r2SCAN+rVV10 predicts that C18H14ClNO4 [P-1] has a H–O nearest-neighbor distance of 0.97 Å, a C–H nearest-neighbor distance of 1.08 Å, a C–O nearest-neighbor distance of 1.20 Å, a shortest C–C distance of 1.38 Å, a C–N nearest-neighbor distance of 1.40 Å and a C–Cl nearest-neighbor distance of 1.84 Å.
r2SCAN+D3(BJ) predicts that CdCN2 (cadmium cyanamide) [No. 166] (+2.4% shear strain between [11-20] and [1-100]) has a minimum optical phonon frequency ω_min at the Γ point (imaginary modes negative) of 195.6 1/cm, an average ε∞ of 4.153 and a directionally averaged long-wavelength refractive index of 2.038.
r2SCAN+U+rVV10 predicts that MnPaCl6 (manganese protactinium chloride) [No. 162] has an absolute value of the nuclear quadrupole coupling constant of chlorine of 11.4 MHz and a max. NQR freq. (Cl) of 6.15 MHz.
r2SCAN, without spin-orbit coupling, over all directions predicts that hexagonal GaYO3 [No. 185] has an average electron effective mass of 0.41 mₑ.
r2SCAN+U+rVV10 predicts that MoF4 (molybdenum tetrafluoride) [No. 1] has a magnetic moment per atom of 0.00 μB per atom.
DFT (r2SCAN) gives Ta5N6 (tantalum nitride) [No. 193] a bulk resistivity at room temperature of 139.3 μΩ cm.
DFT (r2SCAN) predicts that Zr3Ni4As4 (zirconium nickel arsenide) [No. 121] has a m* of holes parallel to the (001) plane of 0.84 mₑ and a hole effective mass along the c axis of 0.86 mₑ.
r2SCAN+rVV10 predicts that LiCaYBr6 [P-31c] has an energy above the hull (EAH) of 9 meV per atom, a cohesive energy per atom of 3.99 eV/atom and a ρ of 3.85 g cm⁻³.
r2SCAN+U gives NaNp2F8 [C2/m] a Np local moment of 3.01 Bohr magnetons.
DFT (r2SCAN) gives Si→Ga substitution at the NiSi2(110)/Si(110) junction interface (1.59×10¹⁴ per cm²) (remark: the reference site may not be converged; an idealized interface; this method failed its lab check) an interfacial segregation energy (Si bulk reference) of -0.99 eV, a segregation energy E_seg from the NiSi2 interior of 0.08 eV and a ΔE for impurity transfer (bulk Si → bulk NiSi2) of -1.06 eV.
the learned potential PET-MAD, at its own relaxed structure and not DFT's gives AgBaZnO3 (silver barium zinc oxide) [No. 14] an equilibrium volume predicted by a machine-learned interatomic potential of 16.22 Å³ per atom, a formation energy from a machine learning potential at its own optimized geometries of -1.546 eV/atom and a ΔE_MLIP vs. competing phases (all phases MLIP-relaxed) of 100 meV per atom.
DFT (r2SCAN) predicts that La8NiIr3Au4 [R-3m] has a reflectance at 450 nm of 39 %, a reflectance at 550 nm of 50 %, a reflectance at 633 nm of 68 % and a reflectance at 650 nm of 68 %.
DFT (r2SCAN) gives Ta4NbMo [Amm2] a volume of 17.6 Å³ per atom.
DFT (PBEsol) gives the Ta-Fe-Ir compound Ta2FeIr3 [No. 65] (remark: without LO-TO splitting) a maximum zone-center phonon frequency (no LO-TO splitting) of 230 1/cm.
DFT (r2SCAN) gives the Ca-Al-Sn compound CaAlSn [No. 62] a reflectance dip wavelength of 560 nm and a dip reflectance of 51 %.
DFT (r2SCAN) gives Sc2TiTaN4 (scandium titanium tantalum nitride) [No. 10] an ωp of 5.97 eV, a Fermi-surface rms average of vF of 6.48 ×10⁵ m/s, an electrical resistivity times electron MFP of 9.50 ×10⁻¹⁶ Ω m², a ħω_p,min of 5.21 eV, a maximum plasma frequency of 6.32 eV and a ρλ along the most favorable axis of 8.63 ×10⁻¹⁶ Ω m².
DFT (r2SCAN) predicts that the Sc-Rh-Pd compound Sc4RhPd2 [No. 166] has an imaginary dielectric function ε2 (interband only) at 0.5 eV of 53, an imaginary dielectric function ε2 (interband only) at 0.75 eV of 52, an imaginary dielectric function ε2 (interband only) at 1 eV of 42, an imaginary dielectric function ε2 (interband only) at 1.25 eV of 26, an imaginary dielectric function ε2 (interband only) at 1.5 eV of 17 and an imaginary dielectric function ε2 (interband only) at 2 eV of 13.
DFT (r2SCAN) predicts that the La-Au-In compound La3Au4In4 [No. 71] has a shear modulus of 28.3 GPa, an E-modulus of 76.1 GPa, a Poisson's ratio ν of 0.34, a ρ of 10.2 g cm⁻³, a bulk modulus of elasticity of 80.4 GPa and a universal anisotropy index A^U of 0.54.
DFT (r2SCAN) gives the Ni-Pt compound Ni7Pt5 [No. 3] a bulk modulus K of 218 GPa.
DFT (r2SCAN) gives CaY5S6 [C2/m] an elastic constant C44 of 75.6 GPa, an elastic constant C55 of 76.9 GPa, an elastic constant C66 of 54.2 GPa, an elastic constant C15 of -31.8 GPa, an elastic constant C25 of 32.3 GPa and an elastic constant C35 of -0.3 GPa.
hybrid DFT (HSE06) predicts that Ge at the B position in Lu3B5O12 [No. 53] (site 4h at 0 0.46 0.15) has a (1+/1-) charge transition level above the VBM of 5.10 eV and a (1+/1-) charge transition level below the CBM of 2.07 eV.
r2SCAN+rVV10 predicts that K3InSb2 (potassium indium antimonide) [No. 72] has a ρ of 3.38 g cm⁻³, an energy relative to competing phases of -9 meV per atom and a cohesive energy per atom of 2.40 eV/atom.
DFT (r2SCAN) predicts that AgIn3Sn2S8 (silver indium tin sulfide) [No. 160] has a small-sphere absorption in water over the 400–700 nm range of 5.2 μm²/μm³ and a small-sphere absorption in water over the 700–1350 nm range of 3.4 μm²/μm³.
DFT (r2SCAN) predicts that an isolated Al impurity in L12 Pt3Ti (remark: it replaces Ti; with a chemical potential of -3.2 eV for the replaced atom) has a solution enthalpy referenced to the pure solute element of -2.88 eV.